- 1T-tantalum diselenide: BEEF-vdW unit cell volume 71.69 Å³, number of atoms in the cell 3
- wurtzite indium antimonide: DFT-r2SCAN unit cell volume 140.9 Å³, number of formula units Z 2, volume per atom 35.24 Å³